DFT results

We ran Stillinger-Weber (force field) on Cd4ZnSeTe4 (I-4m2) and found that its polycrystalline shear modulus in the Voigt-Reuss-Hill approximation is 21.51 GPa, its Hill-averaged Young's modulus is 55.92 GPa, its elastic stiffness coefficient c11 is 79.61 GPa, its elastic stiffness coefficient c12 is 26.52 GPa, its elastic stiffness coefficient c13 is 34.64 GPa and its elastic stiffness coefficient c33 is 68.68 GPa.

We ran PET-OMat-S (machine-learned potential) on cubic Ir7Cu (Fm-3m) and found that its polycrystalline shear modulus in the Voigt-Reuss-Hill approximation is 152.2 GPa, its Hill-averaged Young's modulus is 390.3 GPa, its elastic stiffness coefficient c11 is 447.1 GPa, its elastic stiffness coefficient c12 is 224.8 GPa, its elastic stiffness coefficient c44 is 187.8 GPa and its Poisson's ratio νH in the Hill approximation is 0.282.

We ran r2SCAN+D3(BJ) on triclinic VNIF3 (P-1) and found that its polycrystalline shear modulus in the Voigt-Reuss-Hill approximation is 7.52 GPa, its Hill-averaged Young's modulus is 19.54 GPa and its Poisson's ratio νH in the Hill approximation is 0.299.

We ran PET-MAD-S 1.6+D3(BJ) (machine-learned potential) on tetragonal RbLiCdTe2 (I-4m2) and found that its polycrystalline shear modulus in the Voigt-Reuss-Hill approximation is 10.01 GPa, its Hill-averaged Young's modulus is 25.84 GPa, its elastic stiffness coefficient c11 is 42.66 GPa, its elastic stiffness coefficient c12 is 8.41 GPa, its elastic stiffness coefficient c13 is 11.88 GPa and its elastic stiffness coefficient c33 is 36.44 GPa.

When triclinic ordered Mo0.5W0.5O3 (P-1) is calculated with PET-OMat-S (machine-learned potential), the polycrystalline shear modulus in the Voigt-Reuss-Hill approximation is 30.83 GPa, the Hill-averaged Young's modulus is 73.12 GPa, the maximum zone-centre phonon frequency ω_max of the modelled cell is 982.1 cm^-1, the mixing energy relative to WO3 and MoO3 in the P21/c structure is 21.84 meV atom⁻¹, the Poisson's ratio νH in the Hill approximation is 0.186 and the longitudinal acoustic velocity (polycrystalline average) is 3.792 km s⁻¹.

We ran rVV10 on trigonal VBrCl (P3m1) (remark: not the ground state) and found that its polycrystalline shear modulus in the Voigt-Reuss-Hill approximation is 14.83 GPa, its Hill-averaged Young's modulus is 37.88 GPa, its elastic stiffness coefficient c11 is 76.17 GPa, its elastic stiffness coefficient c12 is 21.89 GPa, its elastic stiffness coefficient c13 is 14.20 GPa and its elastic stiffness coefficient c33 is 30.36 GPa.

We ran PET-MAD-S 1.6 (machine-learned potential) on monoclinic RuGe2 (C2/m) and found that its polycrystalline shear modulus in the Voigt-Reuss-Hill approximation is 87.93 GPa, its Hill-averaged Young's modulus is 217.3 GPa, its Poisson's ratio νH in the Hill approximation is 0.236, its longitudinal acoustic velocity (polycrystalline average) is 5.380 km s⁻¹, its aggregate shear-wave velocity VS is 3.164 km s⁻¹ and its Debye characteristic temperature from elastic data is 418.5 K.

When trigonal Ti4Ga2GeC (P-3m1) (superlattice with a 1 + 1 repeat) is calculated with SevenNet-0 (machine-learned potential), the polycrystalline shear modulus in the Voigt-Reuss-Hill approximation is 40.82 GPa, the Hill-averaged Young's modulus is 110.4 GPa, the maximum zone-centre phonon frequency ω_max of the modelled cell is 539.1 cm^-1, the Poisson's ratio νH in the Hill approximation is 0.352, the longitudinal acoustic velocity (polycrystalline average) is 5.624 km s⁻¹ and the aggregate shear-wave velocity VS is 2.686 km s⁻¹.

We ran DFT-LDA on rhombohedral In3Al2P2Sb3 (R3m) and found that its polycrystalline shear modulus in the Voigt-Reuss-Hill approximation is 28.79 GPa, its Hill-averaged Young's modulus is 74.13 GPa, its elastic stiffness coefficient c11 is 101.0 GPa, its elastic stiffness coefficient c12 is 40.10 GPa, its elastic stiffness coefficient c13 is 32.48 GPa and its elastic stiffness coefficient c33 is 110.8 GPa.

When HfSi6C7 (Imm2) is calculated with PET-OMat-S (machine-learned potential), the polycrystalline shear modulus in the Voigt-Reuss-Hill approximation is 128.1 GPa, the Hill-averaged Young's modulus is 314.3 GPa, the Poisson's ratio νH in the Hill approximation is 0.227, the longitudinal acoustic velocity (polycrystalline average) is 8.917 km s⁻¹, the aggregate shear-wave velocity VS is 5.297 km s⁻¹ and the Debye characteristic temperature from elastic data is 780.4 K.

We ran MACE-MPA-0 (machine-learned potential) on tetragonal Sc4AsS3 (I4/mmm) and found that its polycrystalline shear modulus in the Voigt-Reuss-Hill approximation is 64.91 GPa, its Hill-averaged Young's modulus is 160.3 GPa, its elastic stiffness coefficient c11 is 243.7 GPa, its elastic stiffness coefficient c12 is 28.17 GPa, its elastic stiffness coefficient c13 is 27.54 GPa and its elastic stiffness coefficient c33 is 253.9 GPa.

When rhombohedral Hf4C2TeSe (R3m) (superlattice with a 1 + 1 repeat) is calculated with MACE-MPA-0 (machine-learned potential), the polycrystalline shear modulus in the Voigt-Reuss-Hill approximation is 92.19 GPa, the Hill-averaged Young's modulus is 233.6 GPa, the elastic stiffness coefficient c11 is 290.4 GPa, the elastic stiffness coefficient c12 is 107.6 GPa, the elastic stiffness coefficient c13 is 107.2 GPa and the elastic stiffness coefficient c33 is 278.6 GPa.

When monoclinic Ca2CPNIBr (Pm) is calculated with MACE-MPA-0 (machine-learned potential), the polycrystalline shear modulus in the Voigt-Reuss-Hill approximation is 9.81 GPa, the Hill-averaged Young's modulus is 26.25 GPa, the Poisson's ratio νH in the Hill approximation is 0.338, the longitudinal acoustic velocity (polycrystalline average) is 3.633 km s⁻¹, the aggregate shear-wave velocity VS is 1.799 km s⁻¹ and the Debye characteristic temperature from elastic data is 200.6 K.

We ran rev-vdW-DF2 on trigonal HfZr2S6 (P-31m) and found that its polycrystalline shear modulus in the Voigt-Reuss-Hill approximation is 26.47 GPa, its Hill-averaged Young's modulus is 64.35 GPa, its elastic stiffness coefficient c11 is 137.6 GPa, its elastic stiffness coefficient c12 is 26.66 GPa and its elastic stiffness coefficient c13 is 8.49 GPa.

When hexagonal Mg4Pt2GaSn (P-6m2) is calculated with MACE-MPA-0 (machine-learned potential), the polycrystalline shear modulus in the Voigt-Reuss-Hill approximation is 34.88 GPa, the Hill-averaged Young's modulus is 91.82 GPa, the elastic stiffness coefficient c11 is 138.3 GPa, the elastic stiffness coefficient c12 is 92.31 GPa, the elastic stiffness coefficient c13 is 31.43 GPa and the elastic stiffness coefficient c33 is 165.5 GPa.

We ran N12 on tetragonal VCuCd2 (P4/mmm) (using the VCuGa2 cell parameters) (remark: doubtful: a control may not isolate what it is meant to, or may not be quite as described) and found that its polycrystalline shear modulus in the Voigt-Reuss-Hill approximation is 73.35 GPa, its Hill-averaged Young's modulus is 201.8 GPa, its elastic stiffness coefficient c11 is 327.2 GPa, its elastic stiffness coefficient c12 is 227.4 GPa, its elastic stiffness coefficient c13 is 258.2 GPa and its elastic stiffness coefficient c33 is 293.8 GPa.

When TiTa (Pmmn) is calculated with PET-OMat-S (machine-learned potential), the polycrystalline shear modulus in the Voigt-Reuss-Hill approximation is 32.55 GPa, the Hill-averaged Young's modulus is 90.49 GPa, the Poisson's ratio νH in the Hill approximation is 0.390, the longitudinal acoustic velocity (polycrystalline average) is 4.109 km s⁻¹, the aggregate shear-wave velocity VS is 1.744 km s⁻¹ and the Debye characteristic temperature from elastic data is 225.0 K.

We ran DFT (PBEsol) on monoclinic Be2Si2P3Bi (C2) and found that its polycrystalline shear modulus in the Voigt-Reuss-Hill approximation is 57.11 GPa, its Hill-averaged Young's modulus is 139.4 GPa, its Poisson's ratio νH in the Hill approximation is 0.220, its longitudinal acoustic velocity (polycrystalline average) is 6.167 km s⁻¹ and its aggregate shear-wave velocity VS is 3.694 km s⁻¹.

We ran DFT (PBEsol) on tetragonal Zn2SnSiAs4 (I-42m) and found that its polycrystalline shear modulus in the Voigt-Reuss-Hill approximation is 36.72 GPa, its Hill-averaged Young's modulus is 93.38 GPa, its elastic stiffness coefficient c11 is 101.4 GPa, its elastic stiffness coefficient c12 is 51.15 GPa, its elastic stiffness coefficient c13 is 51.70 GPa and its elastic stiffness coefficient c33 is 101.1 GPa.

When tetragonal PdSi3P4 (I-42m) is calculated with SevenNet-l3i5 (machine-learned potential), the polycrystalline shear modulus in the Voigt-Reuss-Hill approximation is 16.28 GPa, the Hill-averaged Young's modulus is 45.93 GPa, the elastic stiffness coefficient c11 is 96.10 GPa, the elastic stiffness coefficient c12 is 81.05 GPa, the elastic stiffness coefficient c13 is 77.57 GPa and the elastic stiffness coefficient c33 is 107.5 GPa.

When orthorhombic RbCuMgS2 (Cmme) is calculated with r2SCAN meta-GGA, the polycrystalline shear modulus in the Voigt-Reuss-Hill approximation is 10.53 GPa, the Hill-averaged Young's modulus is 27.86 GPa, the Poisson's ratio νH in the Hill approximation is 0.323, the longitudinal acoustic velocity (polycrystalline average) is 3.522 km s⁻¹ and the aggregate shear-wave velocity VS is 1.801 km s⁻¹.

We ran MACE-MPA-0 (machine-learned potential) on rhombohedral Mn5Ge (R32) (remark: not the ground state) and found that its polycrystalline shear modulus in the Voigt-Reuss-Hill approximation is 54.32 GPa, its Hill-averaged Young's modulus is 145.0 GPa, its elastic stiffness coefficient c11 is 258.4 GPa, its elastic stiffness coefficient c12 is 149.4 GPa, its elastic stiffness coefficient c13 is 64.94 GPa and its elastic stiffness coefficient c33 is 252.1 GPa.

When Y6Cu2AlIn3 (I4mm) is calculated with PET-MAD-S 1.6 (machine-learned potential), the polycrystalline shear modulus in the Voigt-Reuss-Hill approximation is 30.59 GPa, the Hill-averaged Young's modulus is 78.60 GPa, the elastic stiffness coefficient c11 is 103.2 GPa, the elastic stiffness coefficient c12 is 30.47 GPa, the elastic stiffness coefficient c13 is 49.38 GPa and the elastic stiffness coefficient c33 is 82.74 GPa.

We ran PET-OMat-S (machine-learned potential) on orthorhombic Li2PbGeS3Se (Cmm2) (Cm atomic arrangement with 44% mixed pairs) and found that its polycrystalline shear modulus in the Voigt-Reuss-Hill approximation is 9.80 GPa, its Hill-averaged Young's modulus is 25.30 GPa, its maximum zone-centre phonon frequency ω_max of the modelled cell is 384.5 cm^-1, its relative energy vs. the Cm ordering with 50% heteroatomic pairs is 2.185 meV atom⁻¹, its Poisson's ratio νH in the Hill approximation is 0.291 and its longitudinal acoustic velocity (polycrystalline average) is 2.769 km s⁻¹.

We ran r2SCAN meta-GGA on pyrite-type magnesium fluoride and found that its polycrystalline shear modulus in the Voigt-Reuss-Hill approximation is 65.59 GPa, its Hill-averaged Young's modulus is 166.5 GPa, its total energy with respect to the rutile-type structure is 58.65 meV atom⁻¹, its Poisson's ratio νH in the Hill approximation is 0.269 and its longitudinal acoustic velocity (polycrystalline average) is 7.725 km s⁻¹. Experimentally, MgF2 (P42/mnm) has a shear modulus of 53.9 GPa and a Young's modulus of 140 GPa (single crystal). Experimentally, MgF2 (rutile, P42/mnm) has a Poisson's ratio of 0.26 (single crystal) and a longitudinal speed of sound of 7.4 km/s (polycrystal).

When trigonal La9Co2NiBi3 (P-3m1) is calculated with MACE-MPA-0 (machine-learned potential), the polycrystalline shear modulus in the Voigt-Reuss-Hill approximation is 14.67 GPa, the Hill-averaged Young's modulus is 39.19 GPa, the maximum zone-centre phonon frequency ω_max of the modelled cell is 154.0 cm^-1, the mixing energy relative to La3CoBi and La3NiBi in the Pm-3m structure is -2.171 meV atom⁻¹, the Poisson's ratio νH in the Hill approximation is 0.336 and the longitudinal acoustic velocity (polycrystalline average) is 2.803 km s⁻¹.

When tetragonal Co4Al3Sn (P4/mmm) is calculated with MACE-MPA-0 (machine-learned potential), the polycrystalline shear modulus in the Voigt-Reuss-Hill approximation is 85.17 GPa, the Hill-averaged Young's modulus is 220.6 GPa, the elastic stiffness coefficient c11 is 268.1 GPa, the elastic stiffness coefficient c12 is 134.3 GPa, the elastic stiffness coefficient c13 is 140.7 GPa and the elastic stiffness coefficient c33 is 247.2 GPa.

We ran SevenNet-l3i5 (machine-learned potential) on monoclinic Ni2CuAl5 (P2) and found that its polycrystalline shear modulus in the Voigt-Reuss-Hill approximation is 41.44 GPa, its Hill-averaged Young's modulus is 112.9 GPa, its Poisson's ratio νH in the Hill approximation is 0.362, its longitudinal acoustic velocity (polycrystalline average) is 6.248 km s⁻¹, its aggregate shear-wave velocity VS is 2.909 km s⁻¹ and its Debye characteristic temperature from elastic data is 410.8 K.

When V2CSn MAX phase is calculated with SevenNet-l3i5 (machine-learned potential), the polycrystalline shear modulus in the Voigt-Reuss-Hill approximation is 47.35 GPa, the Hill-averaged Young's modulus is 129.1 GPa, the elastic stiffness coefficient c11 is 231.0 GPa, the elastic stiffness coefficient c12 is 130.3 GPa, the elastic stiffness coefficient c13 is 121.5 GPa and the elastic stiffness coefficient c33 is 204.8 GPa.

We ran SevenNet-0 (machine-learned potential) on trigonal MgLaNi2As2 (P-3m1) and found that its polycrystalline shear modulus in the Voigt-Reuss-Hill approximation is 32.44 GPa, its Hill-averaged Young's modulus is 87.94 GPa, its elastic stiffness coefficient c11 is 177.9 GPa, its elastic stiffness coefficient c12 is 110.3 GPa, its elastic stiffness coefficient c13 is 76.03 GPa and its elastic stiffness coefficient c33 is 100.2 GPa.

When AlB2P2As (Imm2) is calculated with DFT (PBEsol), the polycrystalline shear modulus in the Voigt-Reuss-Hill approximation is 78.85 GPa, the Hill-averaged Young's modulus is 194.7 GPa, the Poisson's ratio νH in the Hill approximation is 0.235, the Vickers hardness (empirical model) is 11.91 GPa, the longitudinal acoustic velocity (polycrystalline average) is 8.123 km s⁻¹ and the aggregate shear-wave velocity VS is 4.783 km s⁻¹.

When Mo2WPt12 (I4/m) is calculated with EAM (force field), the polycrystalline shear modulus in the Voigt-Reuss-Hill approximation is 44.98 GPa, the Hill-averaged Young's modulus is 126.8 GPa, the elastic stiffness coefficient c11 is 285.2 GPa, the elastic stiffness coefficient c12 is 205.5 GPa, the elastic stiffness coefficient c13 is 215.2 GPa and the elastic stiffness coefficient c33 is 267.2 GPa.